r2SCAN predicts that MgZnS2 (Pmn21) (at 600 K) has a lattice thermal conductivity within one 100 nm grain (a) of 5.0 W/(m K), a lattice thermal conductivity within one 100 nm grain (b) of 3.2 W/(m K) and a lattice thermal conductivity within one 100 nm grain (c) of 4.3 W/(m K).

r2SCAN+U+rVV10 gives Mn2PdO6 (P-31m) (at 300 K) a lattice thermal conductivity within one 100 nm grain (a) of 60 W/(m K), a lattice thermal conductivity within one 100 nm grain (b) of 60 W/(m K) and a lattice thermal conductivity within one 100 nm grain (c) of 2.7 W/(m K).

r2SCAN gives YCuZnP2 (P3m1) (at 300 K) a lattice thermal conductivity within one 100 nm grain (a) of 4.9 W/(m K), a lattice thermal conductivity within one 100 nm grain (b) of 4.9 W/(m K) and a lattice thermal conductivity within one 100 nm grain (c) of 1.9 W/(m K).

r2SCAN predicts that AuAsO3 (C2/m) (at 300 K) has a lattice thermal conductivity within one 100 nm grain (a) of 11 W/(m K), a lattice thermal conductivity within one 100 nm grain (b) of 9.0 W/(m K) and a lattice thermal conductivity within one 100 nm grain (c) of 9.7 W/(m K).

r2SCAN predicts that NaCaAsO4 (Pnma) (at 300 K) has a lattice thermal conductivity within one 100 nm grain (a) of 2.4 W/(m K), a lattice thermal conductivity within one 100 nm grain (b) of 3.1 W/(m K) and a lattice thermal conductivity within one 100 nm grain (c) of 2.9 W/(m K).

r2SCAN predicts that ZrSnO4 (Cmmm) (at 600 K) has a lattice thermal conductivity within one 100 nm grain (a) of 7.3 W/(m K), a lattice thermal conductivity within one 100 nm grain (b) of 8.4 W/(m K) and a lattice thermal conductivity within one 100 nm grain (c) of 12 W/(m K).

r2SCAN+rVV10 predicts that SiTe (silicon monotelluride) (Cmc21) (at 300 K) has a lattice thermal conductivity within one 100 nm grain (a) of 8.1 W/(m K), a lattice thermal conductivity within one 100 nm grain (b) of 0.78 W/(m K) and a lattice thermal conductivity within one 100 nm grain (c) of 11 W/(m K).

r2SCAN+rVV10 predicts that La3MgAlSe7 (P63) (at 300 K) has a lattice thermal conductivity within one 100 nm grain (a) of 0.85 W/(m K), a lattice thermal conductivity within one 100 nm grain (b) of 0.85 W/(m K) and a lattice thermal conductivity within one 100 nm grain (c) of 1.5 W/(m K).

r2SCAN+rVV10 predicts that BaCaMgAsP (Cmc21) (at 300 K) has a lattice thermal conductivity within one 100 nm grain (a) of 2.6 W/(m K), a lattice thermal conductivity within one 100 nm grain (b) of 1.2 W/(m K) and a lattice thermal conductivity within one 100 nm grain (c) of 1.9 W/(m K).

r2SCAN+rVV10 predicts that BaAsF (Cmcm) (at 300 K) (remark: metallic, and in good metals electrons carry most of the heat; the lattice part leaves out scattering by electrons, so may be too high) has a lattice thermal conductivity within one 100 nm grain (a) of 2.8 W/(m K), a lattice thermal conductivity within one 100 nm grain (b) of 1.8 W/(m K) and a lattice thermal conductivity within one 100 nm grain (c) of 3.4 W/(m K).

r2SCAN gives K2SrP4O12 (I-4) (at 300 K) a lattice thermal conductivity within one 100 nm grain (a) of 0.92 W/(m K), a lattice thermal conductivity within one 100 nm grain (b) of 0.92 W/(m K) and a lattice thermal conductivity within one 100 nm grain (c) of 0.71 W/(m K).

r2SCAN gives Y3InS6 (Pnnm) (at 300 K) a lattice thermal conductivity within one 100 nm grain (a) of 0.91 W/(m K), a lattice thermal conductivity within one 100 nm grain (b) of 0.96 W/(m K) and a lattice thermal conductivity within one 100 nm grain (c) of 2.3 W/(m K).

r2SCAN gives Ba3Al10TiO20 (C2/m) (at 600 K) a lattice thermal conductivity within one 100 nm grain (a) of 2.2 W/(m K), a lattice thermal conductivity within one 100 nm grain (b) of 2.0 W/(m K) and a lattice thermal conductivity within one 100 nm grain (c) of 2.5 W/(m K).

r2SCAN gives Ca2SnO4 (calcium orthostannate) (Imma) (at 300 K) a lattice thermal conductivity within one 100 nm grain (a) of 8.5 W/(m K), a lattice thermal conductivity within one 100 nm grain (b) of 6.3 W/(m K) and a lattice thermal conductivity within one 100 nm grain (c) of 6.3 W/(m K).

r2SCAN+U gives ZnMnSi2O6 (C2/c) (at 600 K) a lattice thermal conductivity within one 100 nm grain (a) of 1.9 W/(m K), a lattice thermal conductivity within one 100 nm grain (b) of 1.8 W/(m K) and a lattice thermal conductivity within one 100 nm grain (c) of 4.0 W/(m K).

r2SCAN+U gives Ca2MnTaO6 (P21/m) (at 600 K) a lattice thermal conductivity within one 100 nm grain (a) of 2.3 W/(m K), a lattice thermal conductivity within one 100 nm grain (b) of 2.9 W/(m K) and a lattice thermal conductivity within one 100 nm grain (c) of 2.2 W/(m K).

r2SCAN+U predicts that Ba4Mn3O10 (Cmce) (at 600 K) has a lattice thermal conductivity within one 100 nm grain (a) of 1.8 W/(m K), a lattice thermal conductivity within one 100 nm grain (b) of 1.1 W/(m K) and a lattice thermal conductivity within one 100 nm grain (c) of 1.7 W/(m K).

r2SCAN gives Ti3Ni4Bi2Sb2 (I-42m) (at 600 K) a lattice thermal conductivity within one 100 nm grain (a) of 2.5 W/(m K), a lattice thermal conductivity within one 100 nm grain (b) of 2.5 W/(m K) and a lattice thermal conductivity within one 100 nm grain (c) of 2.2 W/(m K).

r2SCAN+U gives BaSrMn2O5 (P4/mmm) (at 600 K) a lattice thermal conductivity within one 100 nm grain (a) of 3.7 W/(m K), a lattice thermal conductivity within one 100 nm grain (b) of 3.7 W/(m K) and a lattice thermal conductivity within one 100 nm grain (c) of 2.0 W/(m K).

r2SCAN+rVV10 gives Ba2Zr3S8 (C2/m) (at 600 K) a lattice thermal conductivity within one 100 nm grain (a) of 0.90 W/(m K), a lattice thermal conductivity within one 100 nm grain (b) of 1.0 W/(m K) and a lattice thermal conductivity within one 100 nm grain (c) of 1.3 W/(m K).

r2SCAN+U gives LiV(PO4)F (lithium vanadium fluorophosphate) (P-1) (at 300 K) a lattice thermal conductivity within one 100 nm grain (a) of 2.7 W/(m K), a lattice thermal conductivity within one 100 nm grain (b) of 4.0 W/(m K) and a lattice thermal conductivity within one 100 nm grain (c) of 2.7 W/(m K).

r2SCAN+rVV10 predicts that Sr3Ca5Te8 (R-3m) (at 300 K) has a lattice thermal conductivity within one 100 nm grain (a) of 3.7 W/(m K), a lattice thermal conductivity within one 100 nm grain (b) of 3.7 W/(m K) and a lattice thermal conductivity within one 100 nm grain (c) of 3.8 W/(m K).

r2SCAN gives Ca2AgRuO6 (R3) (at 300 K) a lattice thermal conductivity within one 100 nm grain (a) of 2.8 W/(m K), a lattice thermal conductivity within one 100 nm grain (b) of 2.8 W/(m K) and a lattice thermal conductivity within one 100 nm grain (c) of 2.5 W/(m K).

r2SCAN+rVV10 gives 3R-MoTe2 (R3m) (at 300 K) a lattice thermal conductivity within one 100 nm grain (a) of 13 W/(m K), a lattice thermal conductivity within one 100 nm grain (b) of 13 W/(m K) and a lattice thermal conductivity within one 100 nm grain (c) of 0.80 W/(m K).